First-principles data

BaEuHgTe3 (barium europium mercury telluride) (Cmcm, No. 63); r2SCAN+rVV10; field gradient Vzz (Ba) -4.42 ×10²¹ V/m²; field gradient's asymmetry (Ba) 0.82; quadrupole coupling size (Ba) 25.2 MHz; highest NQR line (Ba) 14.0 MHz; field gradient Vzz (Eu) -2.96 ×10²¹ V/m²; field gradient's asymmetry (Eu) 0.54
BaLaON (Pmc21, No. 26); r2SCAN; field gradient Vzz (Ba) -4.19 ×10²¹ V/m²; field gradient's asymmetry (Ba) 0.72; quadrupole coupling size (Ba) 23.9 MHz; highest NQR line (Ba) 12.9 MHz; field gradient Vzz (La) -7.97 ×10²¹ V/m²; field gradient's asymmetry (La) 0.99